Simulation summary

compound & space group & case & functional & remark & highest phonon wavenumber at q = 0 (without LO–TO splitting) [cm-1] \\
\hline
alpha-Mg2V2O7 & P21/c & -3% uniaxial strain along [010], other dimensions held & PET-OMAD-S (machine-learned potential) & without LO-TO splitting & 996 \\